Computed values

| compound | symmetry | functional | result |
|---|---|---|---|
| monoclinic rubidium hafnium oxide (Rb2Hf6O13) | #12 | r2SCAN | electron DOS effective mass 0.62 m₀; Nc at room temperature 1.2e+19 cm^-3; energy of the next conduction band above the lowest one 0.34 eV; hole mass 11 m₀; hole density-of-states effective mass 12 m₀; effective density of states in the valence band at room temperature 1e+21 cm^-3 |
| monoclinic O7Rb2Se2 | #15 | r2SCAN | electron DOS effective mass 0.74 m₀; Nc at room temperature 1.6e+19 cm^-3; energy of the next conduction band above the lowest one 0.59 eV; hole mass 31 m₀; hole density-of-states effective mass 23 m₀; effective density of states in the valence band at room temperature 2.9e+21 cm^-3 |
| AgCuPtF6 | P42nm | r2SCAN | electron DOS effective mass 2.2 m₀; Nc at room temperature 8.4e+19 cm^-3; energy of the next conduction band above the lowest one 0.00 eV; hole mass 10 m₀; hole density-of-states effective mass 24 m₀; effective density of states in the valence band at room temperature 2.9e+21 cm^-3 |
| trigonal lead chromium osmium oxide (PbCrOsO6) | #149 | r2SCAN | electron DOS effective mass 2.3 m₀; Nc at room temperature 8.9e+19 cm^-3; gap to the next-higher conduction band in the same spin channel 0.00 eV; hole mass 10 m₀; hole density-of-states effective mass 10 m₀; effective density of states in the valence band at room temperature 8.2e+20 cm^-3 |
| Cs2TiCl2F4 | C2/m | r2SCAN+rVV10 | electron DOS effective mass 29 m₀; Nc at room temperature 4e+21 cm^-3; energy of the next conduction band above the lowest one 0.00 eV; hole mass 6.1 m₀; hole density-of-states effective mass 7.2 m₀; effective density of states in the valence band at room temperature 4.9e+20 cm^-3 |
| Mg3FeSi2O8 | Pmc21 | r2SCAN+U | electron DOS effective mass 0.56 m₀; Nc at room temperature 1.1e+19 cm^-3; gap to the next-higher conduction band in the same spin channel 0.29 eV; hole density-of-states effective mass 35 m₀; effective density of states in the valence band at room temperature 5.2e+21 cm^-3; valence-band separation Ev1 − Ev2 within the VBM spin channel 0.00 eV |
| monoclinic C16H10N4 | #5 | r2SCAN+rVV10 | electron DOS effective mass 4.7 m₀; Nc at room temperature 2.6e+20 cm^-3; energy of the next conduction band above the lowest one 0.60 eV; hole mass 3.9 m₀; hole density-of-states effective mass 3.1 m₀; effective density of states in the valence band at room temperature 1.4e+20 cm^-3 |
| rhombohedral O6Rb2TeTi | #146 | r2SCAN | electron DOS effective mass 1.9 m₀; Nc at room temperature 6.5e+19 cm^-3; energy of the next conduction band above the lowest one 1.49 eV; hole mass 14 m₀; hole density-of-states effective mass 15 m₀; effective density of states in the valence band at room temperature 1.5e+21 cm^-3 |
| orthorhombic Cl2IO2Rb | #63 | r2SCAN+rVV10 | electron DOS effective mass 3.8 m₀; Nc at room temperature 1.8e+20 cm^-3; energy of the next conduction band above the lowest one 0.08 eV; hole mass 5.6 m₀; hole density-of-states effective mass 13 m₀; effective density of states in the valence band at room temperature 1.2e+21 cm^-3 |
| CaGeSiO5 | C2/c | r2SCAN | electron DOS effective mass 0.48 m₀; Nc at room temperature 8.3e+18 cm^-3; energy of the next conduction band above the lowest one 2.38 eV; hole mass 3.1 m₀; hole density-of-states effective mass 8.0 m₀; effective density of states in the valence band at room temperature 5.7e+20 cm^-3 |
| monoclinic cesium potassium mercury chloride (CsKHgCl4) | #11 | r2SCAN+rVV10 | electron DOS effective mass 0.70 m₀; Nc at room temperature 1.5e+19 cm^-3; energy of the next conduction band above the lowest one 0.55 eV; hole mass 1.6 m₀; hole density-of-states effective mass 6.9 m₀; effective density of states in the valence band at room temperature 4.6e+20 cm^-3 |
| rhombohedral cesium thallium zinc chloride (CsTl2Zn2Cl7) | #155 | r2SCAN+rVV10 | electron DOS effective mass 2.8 m₀; Nc at room temperature 1.2e+20 cm^-3; energy of the next conduction band above the lowest one 1.01 eV; hole mass 3.6 m₀; hole density-of-states effective mass 3.2 m₀; effective density of states in the valence band at room temperature 1.4e+20 cm^-3 |
| rhombohedral ordered Cs0.5K0.5AlCl4 | #148 | r2SCAN+rVV10 | electron DOS effective mass 0.44 m₀; Nc at room temperature 7.4e+18 cm^-3; energy of the next conduction band above the lowest one 1.35 eV; hole mass 9.6 m₀; hole density-of-states effective mass 14 m₀; effective density of states in the valence band at room temperature 1.3e+21 cm^-3 |
| rhombohedral scandium(III) iodate (Sc(IO3)3) | #148 | r2SCAN+rVV10 | electron DOS effective mass 2.6 m₀; Nc at room temperature 1e+20 cm^-3; energy of the next conduction band above the lowest one 0.08 eV; hole mass 7.4 m₀; hole density-of-states effective mass 12 m₀; effective density of states in the valence band at room temperature 1.1e+21 cm^-3 |
| rhombohedral thallium vanadium fluoride (Tl3VF6) | #166 | r2SCAN+U | electron DOS effective mass 15 m₀; Nc at room temperature 1.5e+21 cm^-3; gap to the next-higher conduction band in the same spin channel 0.63 eV; spin splitting between the conduction band edges 0.77 eV; hole mass 18 m₀; hole density-of-states effective mass 24 m₀ |
| FeC2O4·2H2O | C2/c | r2SCAN+U+rVV10 | electron DOS effective mass 3.1 m₀; Nc at room temperature 1.4e+20 cm^-3; gap to the next-higher conduction band in the same spin channel 0.06 eV; hole density-of-states effective mass 31 m₀; effective density of states in the valence band at room temperature 4.4e+21 cm^-3; valence-band separation Ev1 − Ev2 within the VBM spin channel 0.00 eV |
| cubic mercury protactinium fluoride (HgPaF6) | #225 | r2SCAN | electron DOS effective mass 13 m₀; Nc at room temperature 1.2e+21 cm^-3; gap to the next-higher conduction band in the same spin channel 0.77 eV; spin splitting between the conduction band edges 0.76 eV; hole mass 6.3 m₀; hole density-of-states effective mass 7.0 m₀ |
| BaSrGeS4 | P21/m | r2SCAN+rVV10 | electron DOS effective mass 1.7 m₀; Nc at room temperature 5.5e+19 cm^-3; energy of the next conduction band above the lowest one 0.02 eV; hole mass 0.81 m₀; hole density-of-states effective mass 1.7 m₀; effective density of states in the valence band at room temperature 5.7e+19 cm^-3 |
| trigonal As2BaO8Pt | #147 | r2SCAN | electron DOS effective mass 9.0 m₀; Nc at room temperature 6.8e+20 cm^-3; energy of the next conduction band above the lowest one 0.04 eV; hole mass 5.7 m₀; hole density-of-states effective mass 13 m₀; effective density of states in the valence band at room temperature 1.2e+21 cm^-3 |
| PmPuO4 | R-3m | r2SCAN | electron DOS effective mass 15 m₀; Nc at room temperature 1.5e+21 cm^-3; gap to the next-higher conduction band in the same spin channel 0.01 eV; spin splitting between the conduction band edges 0.99 eV; hole mass 2.8 m₀; hole density-of-states effective mass 4.4 m₀ |
| hexagonal Eu4I6O | #186 | r2SCAN+rVV10 | electron DOS effective mass 2.4 m₀; Nc at room temperature 9.6e+19 cm^-3; gap to the next-higher conduction band in the same spin channel 0.00 eV; spin splitting between the conduction band edges 0.56 eV; hole density-of-states effective mass 18 m₀; effective density of states in the valence band at room temperature 1.9e+21 cm^-3 |
| cubic radium scandium neptunium oxide (Ra2ScNpO6) | #225 | r2SCAN | electron DOS effective mass 21 m₀; Nc at room temperature 2.4e+21 cm^-3; gap to the next-higher conduction band in the same spin channel 0.00 eV; hole mass 5.1 m₀; hole density-of-states effective mass 5.0 m₀; effective density of states in the valence band at room temperature 2.8e+20 cm^-3 |
| monoclinic yttrium copper telluride (YCuTe2) | #10 | r2SCAN+rVV10 | electron DOS effective mass 0.30 m₀; Nc at room temperature 4.2e+18 cm^-3; energy of the next conduction band above the lowest one 0.58 eV; hole mass 0.43 m₀; hole density-of-states effective mass 0.79 m₀; effective density of states in the valence band at room temperature 1.8e+19 cm^-3 |
| TlBa2RuO6 | C2/m | r2SCAN | electron DOS effective mass 0.33 m₀; Nc at room temperature 4.9e+18 cm^-3; gap to the next-higher conduction band in the same spin channel 0.18 eV; hole mass 4.3 m₀; hole density-of-states effective mass 5.4 m₀; effective density of states in the valence band at room temperature 3.1e+20 cm^-3 |
| tetragonal barium samarium uranium oxide (Ba2SmUO6) | #87 | r2SCAN+U | electron DOS effective mass 5.6 m₀; Nc at room temperature 3.3e+20 cm^-3; gap to the next-higher conduction band in the same spin channel 0.06 eV; hole density-of-states effective mass 35 m₀; effective density of states in the valence band at room temperature 5.1e+21 cm^-3; valence-band separation Ev1 − Ev2 within the VBM spin channel 1.36 eV |
| rhombohedral aluminum(III) oxide (Al2O3) | #160 | r2SCAN | electron DOS effective mass 0.39 m₀; Nc at room temperature 6e+18 cm^-3; energy of the next conduction band above the lowest one 3.41 eV; hole mass 0.90 m₀; hole density-of-states effective mass 1.1 m₀; effective density of states in the valence band at room temperature 2.8e+19 cm^-3 |
| monoclinic calcium lanthanum cobalt oxide (CaLa2CoO6) | #14 | r2SCAN+U | electron DOS effective mass 16 m₀; Nc at room temperature 1.5e+21 cm^-3; gap to the next-higher conduction band in the same spin channel 0.00 eV; spin splitting between the conduction band edges 0.00 eV; hole mass 4.9 m₀; hole density-of-states effective mass 3.2 m₀ |
| Tl2BaTe2 | R-3m | r2SCAN+rVV10 | electron DOS effective mass 1.7 m₀; Nc at room temperature 5.8e+19 cm^-3; energy of the next conduction band above the lowest one 0.68 eV; hole mass 0.35 m₀; hole density-of-states effective mass 0.35 m₀; effective density of states in the valence band at room temperature 5.2e+18 cm^-3 |
| trigonal barium titanium niobium oxide (Ba8Ti3Nb4O24) | #156 | r2SCAN | electron DOS effective mass 1.6 m₀; Nc at room temperature 4.9e+19 cm^-3; energy of the next conduction band above the lowest one 0.09 eV; hole mass 3.9 m₀; hole density-of-states effective mass 3.0 m₀; effective density of states in the valence band at room temperature 1.3e+20 cm^-3 |
| cubic lanthanum yttrium gallium oxide (La3Y2Ga3O12) | #230 | r2SCAN | electron DOS effective mass 0.46 m₀; Nc at room temperature 8e+18 cm^-3; energy of the next conduction band above the lowest one 1.00 eV; hole mass 9.2 m₀; hole density-of-states effective mass 14 m₀; effective density of states in the valence band at room temperature 1.3e+21 cm^-3 |
| trigonal Cl6CsSbSr | #149 | r2SCAN+rVV10 | electron DOS effective mass 2.0 m₀; Nc at room temperature 6.9e+19 cm^-3; energy of the next conduction band above the lowest one 0.27 eV; hole mass 22 m₀; hole density-of-states effective mass 20 m₀; effective density of states in the valence band at room temperature 2.3e+21 cm^-3 |
| Er2CrS4 | Pca21 | r2SCAN | electron DOS effective mass 0.73 m₀; Nc at room temperature 1.6e+19 cm^-3; gap to the next-higher conduction band in the same spin channel 0.15 eV; hole mass 2.6 m₀; hole density-of-states effective mass 2.6 m₀; effective density of states in the valence band at room temperature 1.1e+20 cm^-3 |